DFT-PBEsol predicts that Ti2CuAl3 (#194) has a net spin moment of 0.1 μB/atom.
DFT-HSE06 gives MgLaNO (#26) a theoretical band gap Eg of 2.1 eV.
DFT-PBE predicts that Pb4V2O4(Se2O5)(SeO3)4 (#43) has a heat of formation of -1.3 eV per atom.
DFT-HSE06 gives CoFeSe4 (#14) a theoretical smallest direct gap of 0.17 eV.
HSE06+D3 gives MgOBr (#12) a minimum optical phonon frequency ω_min at the Γ point (imaginary modes negative) of -190.0 cm-1.
DFT-HSE06 gives Fr2LiH3 (#63) a theoretical smallest direct gap of 3.78 eV, a theoretical band gap with SOC of 3.68 eV and a theoretical Eg^dir (with SOC) of 3.73 eV.
PBEsol+DMFT predicts that CaTaNbCo3 (#139) has a largest long-lived d-shell local moment in the paramagnetic state of 0.721 μB, a maximum equal-time d-shell moment of 1.742 μB and a quasiparticle mass enhancement 1/Z of 1.698.
DFT-HSE06 predicts that the (010) surface of La5Gd3O12 (#1) (outermost layer Gd, subsurface 2 O, from the bulk band edges) has an E_vac − E_VBM of 5.1 eV.
r2SCAN+rVV10 predicts that Rb2Np2PuTe6 (#12) has a Fermi-level density of states g(EF) in the presence of SOC of 0.41 per eV per atom.
HISS predicts that calcium telluride (#194) has a minimum optical phonon frequency ω_min at the Γ point (imaginary modes negative) of 84.47 cm-1.
DFT-r2SCAN predicts that Au7In2Ge2 (C2/m) has a free-carrier plasma energy without interband screening of 5.02 eV, an unscreened plasma energy (minimum over polarisation directions) of 4.57 eV, a first (lowest) plasmon energy of 11.16 eV, a LSPR quality factor −ε′/ε″ (λ = 633 nm) of 0.66, a percentage of solar radiation absorbed by an opaque slab of 27 % and a fraction of daylight transmitted by a 10-nm-thick film of 17 %.
r2SCAN+rVV10 predicts that Ca3PdSb2 (#62) has a nearest-neighbour bond length d(Pd–Sb) of 2.73 angstrom and a nearest-neighbour bond length d(Ca–Pd) of 3.01 angstrom.
HSE06 + spin-orbit coupling gives electron carriers in In2TeSe2 (#12) a S (900 K, doping 1e+18 cm⁻³) of -552 μV/K, a S (900 K, doping 1e+19 cm⁻³) of -419 μV/K, a S (900 K, doping 1e+20 cm⁻³) of -240 μV/K and a S (900 K, doping 1e+21 cm⁻³) of -96 μV/K.
r2SCAN+rVV10 predicts that C14H18CuMo4N10O13 (#2) has a 3d orbital population per Cu atom (occupied states) of 9.2, a barycentre of the filled part of the Cu 3d band referenced to the valence band edge Ev of -2.06 eV, a 4d orbital population per Mo atom (occupied states) of 3.4, a barycentre of the filled part of the Mo 4d band referenced to the valence band edge Ev of -4.54 eV, a 2p orbital population per C atom (occupied states) of 2.7 and a barycentre of the filled part of the C 2p band referenced to the valence band edge Ev of -4.97 eV.
r2SCAN+rVV10 gives Ba6BiP2I3 (#12) an avg. Bader vol. (Ba) of 30.8 Å3, an avg. Bader vol. (Bi) of 58.6 Å3, an avg. Bader vol. (P) of 45.9 Å3 and an avg. Bader vol. (I) of 56.3 Å3.
r2SCAN+rVV10 gives hexagonal Cr2AlC (10-10) grown on orthorhombic Zn2SnO4 (100) [spinel (110)] a shortest distance across the interface of 1.74 angstrom and an interfacial dipole energy of -0.57 eV.
DFT-HSE06 gives the Mg–Ti complex (Mg_Hf–Ti_Hf) in baddeleyite-type hafnium oxide an ε(2-/0) − Ev of 1.38 eV, an Ec − ε(2-/0) of 4.31 eV, an ε(3-/2-) − Ev of 4.36 eV and an Ec − ε(3-/2-) of 1.33 eV.
DFT-HSE06 predicts that BaSbO3 (#146) has a mass density of 5.956 g/cm^3, a mean NN distance of 2.137 angstrom, an a-axis length of 5.917 angstrom, a unit cell dimension c of 16.94 angstrom and an average Sb-site bond length (6 nearest neighbors) of 2.170 angstrom.
DFT-r2SCAN gives La2HfO5 (Cmcm) a B/G of 5.34, a longitudinal wave velocity of 5.05 km/s, a shear wave velocity of 1.95 km/s, a mean sound velocity vm of 2.21 km/s, a TD of 254 K and a theoretical minimum κL of 0.74 W/m-K.
r2SCAN+rVV10 with HSE06 band edges predicts that C2/c SrSiO3(11-1) on R3m GeTe(11-20) has a VBO (SrSiO3 relative to GeTe) of -4.20 eV and a CBO (SrSiO3 relative to GeTe) of 1.55 eV.
r2SCAN+rVV10 predicts that TcOCl2 (C2/m) has a heat of formation of -1.2 eV per atom.
r2SCAN+U predicts that Rb2KPuCl6 (P21/c) has a Vzz(Rb) of -1.82 ×10²¹ V/m², an electric field gradient asymmetry η at the rubidium nucleus of 0.79, a Rb NQCC (absolute value) of 5.86 MHz, a highest Rb NQR frequency of 3.22 MHz, a Vzz(K) of 0.44 ×10²¹ V/m² and an electric field gradient asymmetry η at the potassium nucleus of 0.75.
DFT-PBEsol predicts that Ag4TiTe4 (#121) (remark: doubtful) has an average electronic part of the relative permittivity of 11.09, a directionally averaged lattice thermal conductivity κL at 300 K of 1.178 W/m-K, a lattice thermal conductivity perpendicular to the c axis at 300 K of 1.312 W/m-K, a c-axis phonon thermal conductivity κph at T = 300 K of 0.911 W/m-K, an average lattice thermal conductivity of the isotopically pure crystal at 300 K of 1.182 W/m-K and a n_avg (long-wavelength limit, mean over directions) of 3.330.
DFT-r2SCAN gives La2ZrIr3Ge4 (P-4m2) a CIELAB lightness of 72, a color coordinate a* of 0.00, a CIELAB b* of -3 and a C*ab of 3.